Simulation summary

Compound & Space group & Method & Cell volume V (10 atoms) [Å³] \\
\hline
Ta2B2Bi & Pmmn & r2SCAN meta-GGA & 155.1 \\